B3PW91 gives Pt4Se3S (P-1) (remark: doubtful: it includes the strain energy of another functional's geometry) a mixing energy relative to PtS and PtSe in the P42/m structure of 4.774 meV atom⁻¹.